First-principles data

HSE predicts that GaVO4 (gallium vanadate) (Cmcm, no. 63) has a theoretical VBM–CBM gap of 4.88 eV.
HSE06 with spin–orbit coupling gives n-type carriers in inverse spinel magnesium gallate (P4_122, no. 91) a thermoelectric power (TEP) at 900 K with doping of 1e+18 per cubic centimetre of -484 μV K⁻¹, a thermoelectric power (TEP) at 900 K with doping of 1e+19 per cubic centimetre of -289 μV K⁻¹ and a thermoelectric power (TEP) at 900 K with doping of 1e+20 per cubic centimetre of -119 μV K⁻¹.
r2SCAN with HSE06 band edges predicts that Nb_Ti in Mg6TiO8 (Fm-3m, no. 225) (remark: further charges may be stable) has a N_unpaired (q = +1) of 0.00 and a N_unpaired (q = 0) of 1.
r²SCAN gives Fe14CoGa (Cmmm, no. 65) a density of states at the Fermi level of 0.45 per eV per atom.
r²SCAN predicts that Co2Be (I4/mmm, no. 139) has a ΔHf of -0.11 eV/atom.
r2SCAN+rVV10 gives Zr3O (0001) [R-3c] on top of MgO (100) [Fm-3m] a shortest distance across the interface of 2.30 Å and an interfacial dipole energy of 2.63 eV.
r²SCAN gives ordered NbNiGe0.5Si0.5 (Pmc2_1, no. 26) a Bader partial charge averaged over Nb sites of 1.13 e, a Bader partial charge averaged over Ni sites of -0.54 e, a Bader partial charge averaged over Ge sites of -0.74 e and a Bader partial charge averaged over Si sites of -0.45 e.
r2SCAN with spin–orbit coupling gives holes in Bi(SO4)F (C2/m, no. 12) a maximum power factor divided by relaxation time at 300 K of 17 ×10¹⁰ W/(m K² s), a maximum power factor divided by relaxation time at 600 K of 22 ×10¹⁰ W/(m K² s) and a maximum power factor divided by relaxation time at 900 K of 22 ×10¹⁰ W/(m K² s).
r2SCAN+rVV10 predicts that AuAsTe (Ima2, no. 46) has a partial DOS of Au 5d states at EF per eV and Au atom of 0.11, a partial DOS of As 4s states at EF per eV and As atom of 0.029, a partial DOS of As 4p states at EF per eV and As atom of 0.33, a partial DOS of Te 5s states at EF per eV and Te atom of 0.014 and a partial DOS of Te 5p states at EF per eV and Te atom of 0.38.
r²SCAN predicts that Sr2Ag4In3Al (P-4m2) has a Poisson's ratio ν of 0.40, a calculated density of 6.62 g/cm3, a bulk modulus −V(∂P/∂V) of 54.8 GPa and a compressional wave velocity of 3.29 km/s.
r2SCAN with spin–orbit coupling gives electrons in BaCa(CO3)2 (P21/m) a maximum power factor divided by relaxation time at 300 K of 9.5 ×10¹⁰ W/(m K² s), a maximum power factor divided by relaxation time at 600 K of 20 ×10¹⁰ W/(m K² s) and a maximum power factor divided by relaxation time at 900 K of 26 ×10¹⁰ W/(m K² s).
r2SCAN+rVV10 predicts that Zr3Se5 (Cmc2_1, no. 36) has a mean atomic volume of 24.1 Å3/atom.